Computed values

PbAc2Br2 (space group R-3m) by r2SCAN+rVV10 shifted to the HSE06 gap => refractive index at 589 nm (E ⊥ c) 2.49, refractive index n in the crystallographic c direction at λ = 589 nm 3.41
CrP₂O₇ (space group P2₁/c) by r2SCAN+U shifted to the HSE06 gap => refractive index n at 30° from [100] (λ = 589 nm) 2.08, RI at 589 nm (along b) 2.37, refractive index at 589 nm at 50° to the c axis 2.79
YBiFe₆(BO₃)₈ (space group P2) by r2SCAN+U shifted to the HSE06 gap => refractive index at 589 nm at 49° to the c axis 1.98, RI at 589 nm (along b) 2.08, refractive index n at 26° from [100] (λ = 589 nm) 2.08
RbPaSeS₂ (space group P4/mmm) by r2SCAN shifted to the HSE06 gap with spin–orbit coupling => refractive index at 589 nm (E ⊥ c) 2.84, refractive index n in the crystallographic c direction at λ = 589 nm 2.97